DFT results

crystal  symmetry  method  net moment [μB/formula unit]
Mn5SnO8  C2  r2SCAN+U  0.00
Zn3MgO4  Pmn2_1, #31  HSE06 hybrid DFT  0.00